crystal & symmetry & theory & result \\
\hline
Ba3Fe2PdO9 & P-3m1 & r2SCAN+U & E_hull 74 meV atom⁻¹; Fermi-level density of states 0.60 per eV per atom; unrenormalised electronic heat capacity coefficient 21.3 mJ/(mol K²); crystal density 6.73 g/cm³ \\
PuTcPH2 & Cmcm, #63 & r2SCAN meta-GGA & E_hull 30 meV atom⁻¹; crystal binding energy relative to isolated atoms 4.18 eV per atom; Fermi-level density of states 0.47 per eV per atom; unrenormalised electronic heat capacity coefficient 5.55 mJ/(mol K²); crystal density 10.55 g/cm³; spin-orbit-corrected formation energy per atom -0.670 eV per atom \\